First-principles data

| compound | symmetry | method | remark | ΔEf [eV/atom] |
|---|---|---|---|---|
| Hf3ZrN4 | Pm-3m | DFT-PBE | doubtful: it includes the strain energy of another functional's geometry | -1.9 |